DFT results

Within r2SCAN meta-GGA, hcp Mg in P63/mmc (-1.5% biaxial strain parallel to (0001)) is found to have a phonon resistivity ρph perpendicular to c at T = 300 K of 4.380 μΩ·cm, a phonon-limited resistivity along the c axis at 300 K of 3.334 μΩ·cm, an EPC constant λ of 0.219 and an electronic mean free path at T = 300 K of 28.19 nm. When unstrained Mg (P63/mmc) is measured, the resistivity is 3.94 μΩ cm (single crystal, along c, 300 K). When unstrained Mg (hcp, P63/mmc) is measured, the resistivity is 4.5 μΩ cm (in the basal plane, 293 K) and the electron–phonon coupling constant is 0.29 (tunnelling, proximity tunnel effect).